Simulation summary

* TiTaN (P3m1): r²SCAN density of electronic states at ε_F 0.26 per eV per atom
* Bi2InPd8 (#71): r²SCAN density of electronic states at ε_F 0.33 per eV per atom
* Sc6RhZn5 (Cmmm): r²SCAN density of electronic states at ε_F 0.57 per eV per atom
* Rb3ScTh2Te6 (C2/m): r2SCAN+rVV10 density of electronic states at ε_F 0.58 per eV per atom